DFT results

Q: What does DFT (r2SCAN) give for Mo5V (Cmmm)?
A: The lattice parameter a is 4.419 Å, the cell parameter along the b axis is 9.374 Å, the unit-cell parameter c is 4.409 Å, the theoretical density is 9.651 g/cm³ and the average nearest-neighbor distance ⟨dNN⟩ is 2.698 Å.

Task: estimate the r2SCAN+U result for Na3MnCr3O8 (R-3m).
Answer: average QTAIM atomic volume of Na 7.8 Å³, average QTAIM atomic volume of Mn 6.7 Å³, average QTAIM atomic volume of Cr 7.8 Å³ and average QTAIM atomic volume of O 13.4 Å³